SevenNet-l3i5 (machine-learned potential) predicts that YRhNiIn (Imm2) has a volume of the unit cell of 145.2 Å³ and a number of atoms in the cell of 8.
SevenNet-0 (machine-learned potential) predicts that F1 H1 O1 Zn1 (No. 31) has a unit cell volume of 75.91 Å³ and a number of formula units Z of 2.